Calculated properties

formula, space group, theory, remark, result
monoclinic CdZn2Te3, Cc, r2SCAN+rVV10 and r2SCAN, signs depend on the cell's orientation, piezoelectric tensor component e11 -0.01 C m⁻²; piezoelectric tensor component e12 0.01 C m⁻²; piezoelectric tensor component e13 0.01 C m⁻²; piezoelectric tensor component e15 0.00 C m⁻²; piezoelectric tensor component e24 -0.01 C m⁻²; piezoelectric tensor component e26 0.01 C m⁻²
monoclinic Lu11Y5O24, C2, DFT-r2SCAN, signs depend on the cell's orientation, piezoelectric tensor component e34 -0.01 C m⁻²; piezoelectric tensor component e36 0.01 C m⁻²
monoclinic Ag2HgSiTe2Se2, C2, r2SCAN+rVV10 and r2SCAN, signs depend on the cell's orientation, piezoelectric tensor component e14 -0.02 C m⁻²; piezoelectric tensor component e16 0.19 C m⁻²; piezoelectric tensor component e21 -0.16 C m⁻²; piezoelectric tensor component e22 -0.21 C m⁻²; piezoelectric tensor component e23 -0.39 C m⁻²; piezoelectric tensor component e25 -0.35 C m⁻²
tetragonal Tl2CdGeTe4, I-42m, r2SCAN+rVV10 and r2SCAN, signs depend on the cell's orientation, piezoelectric tensor component e14 0.39 C m⁻²; piezoelectric tensor component e36 0.45 C m⁻²
GaAlO3, R32, DFT-r2SCAN, signs depend on the cell's orientation, piezoelectric tensor component e11 -0.26 C m⁻²; piezoelectric tensor component e14 0.00 C m⁻²
tetragonal CrSnSbO6, P4_2nm, r2SCAN+U and HSE06, signs depend on the cell's orientation, piezoelectric tensor component e15 -0.04 C m⁻²; piezoelectric tensor component e31 -0.04 C m⁻²; piezoelectric tensor component e33 0.04 C m⁻²
tetragonal Al4CON2, I-42m, DFT-r2SCAN, signs depend on the cell's orientation, piezoelectric tensor component e14 -0.35 C m⁻²; piezoelectric tensor component e36 -0.33 C m⁻²
C2H3InO5, I-42d, r2SCAN+rVV10 and r2SCAN, signs depend on the cell's orientation, piezoelectric tensor component e14 -0.07 C m⁻²; piezoelectric tensor component e36 -0.15 C m⁻²
monoclinic Na4MgSi2Se6, C2, DFT-r2SCAN, signs depend on the cell's orientation, piezoelectric tensor component e14 0.00 C m⁻²; piezoelectric tensor component e16 0.06 C m⁻²; piezoelectric tensor component e21 -0.02 C m⁻²; piezoelectric tensor component e22 0.03 C m⁻²; piezoelectric tensor component e23 -0.04 C m⁻²; piezoelectric tensor component e25 -0.02 C m⁻²
tetragonal BaCu4TiO(PO4)4, P42_12, r2SCAN and HSE06, signs depend on the cell's orientation, piezoelectric tensor component e14 0.00 C m⁻²
triclinic ZnFeSn2O6, P1, r2SCAN+U and HSE06, signs depend on the cell's orientation, piezoelectric tensor component e21 0.02 C m⁻²; piezoelectric tensor component e22 0.08 C m⁻²; piezoelectric tensor component e23 0.04 C m⁻²; piezoelectric tensor component e24 -0.51 C m⁻²; piezoelectric tensor component e25 -0.15 C m⁻²; piezoelectric tensor component e26 -0.07 C m⁻²
ZnAl2TeSe3, P1, r2SCAN+rVV10 and r2SCAN, signs depend on the cell's orientation, piezoelectric tensor component e21 -0.01 C m⁻²; piezoelectric tensor component e22 -0.01 C m⁻²; piezoelectric tensor component e23 -0.01 C m⁻²; piezoelectric tensor component e24 0.00 C m⁻²; piezoelectric tensor component e25 0.09 C m⁻²; piezoelectric tensor component e26 0.00 C m⁻²
cubic NH3, P2_13, r2SCAN+rVV10 and r2SCAN, signs depend on the cell's orientation, piezoelectric tensor component e14 -0.18 C m⁻²
tetragonal ordered Sr0.5Ca0.5MoO4, I-4m2, DFT-r2SCAN, signs depend on the cell's orientation, piezoelectric tensor component e15 0.06 C m⁻²; piezoelectric tensor component e31 -0.05 C m⁻²
orthorhombic AgCu2PS4, Pmn2_1, DFT-r2SCAN, signs depend on the cell's orientation, piezoelectric tensor component e15 0.14 C m⁻²; piezoelectric tensor component e24 0.09 C m⁻²; piezoelectric tensor component e31 0.17 C m⁻²; piezoelectric tensor component e32 0.12 C m⁻²; piezoelectric tensor component e33 -0.29 C m⁻²